r²SCAN+rVV10 run on La3AlVSe7 (P63) finished: total magnetic moment = 0.00 μB per formula unit
GGA-PBE run on MoReTe4 (P-6m2) (remark: another spin order may be lower) finished: net magnetic moment per formula unit = 0.63 μB
HSE run on Al7Si28BC28N8 (P3m1) finished: magnetic moment per formula unit = 0.00 μB
r²SCAN+rVV10 run on AuInSe2 (R-3m) finished: total spin moment = 0.00 μB/formula unit
r²SCAN run on Ru2Al2Co (R3m) (remark: another spin order may be lower) finished: total spin moment per formula unit = 1.72 μB
r²SCAN run on YCo3Ni2 (P6/mmm) finished: total magnetic moment per formula unit = 5.38 μB
mBEEF run on AmOCl (P4/nmm) finished: total magnetic moment = 6.0 μB per formula unit
r²SCAN+rVV10 run on KCaBi (Pnma) finished: net moment = 0.00 μB per formula unit
r²SCAN run on Na3CaNiGe (P4/nmm) finished: total magnetic moment per formula unit = 0.00 μB
HSEsol run on PrFe4P12 (Im-3) (remark: 4f moments left out) finished: net moment = 0.49 μB/formula unit
r²SCAN run on Mn3FePd4 (Cmmm) finished: net magnetic moment per formula unit = 1.2 μB
r²SCAN run on KAu2Sn2 (I4/mmm) finished: net moment per formula unit = 0.00 μB
r²SCAN run on HfTa2MoRe4 (I4/mmm) finished: magnetic moment per formula unit = 0.00 μB
r²SCAN run on Lu4B2O9 (P21/c) finished: total spin moment = 0.00 μB/formula unit
r²SCAN run on AgAl3Sb2Te2 (P-4m2) finished: magnetic moment = 0.00 μB/formula unit
HSEsol run on Li2SrAs2 (I4/mmm) finished: total spin moment = 0.00 μB per formula unit
r²SCAN run on SrAuSnF7 (Pc) finished: magnetic moment = 0.00 μB per formula unit
r²SCAN run on V4MnFe2 (P4/mmm) finished: net magnetic moment = 1.11 μB/formula unit
r²SCAN run on Co2NiCdN (P4/mmm) (remark: another spin order may be lower) finished: net magnetic moment = 3.13 μB/formula unit
GGA-PBEsol run on RuRh3 (R-3m) finished: total spin moment = 0.00 μB/formula unit
GGA-PBE run on Th2Ga (I4/mcm) finished: net moment = 0.00 μB/formula unit
r²SCAN+rVV10 run on Ag3F8 (P21/c) (remark: the magnetic order is undecided) finished: total magnetic moment per formula unit = 1.00 μB
r²SCAN+rVV10 run on CuAlCl4 (Pmn21) finished: magnetic moment = 0.00 μB/formula unit
r²SCAN+rVV10 run on Ta3Co3Sb4 (I-43d) finished: total spin moment = 0.00 μB per formula unit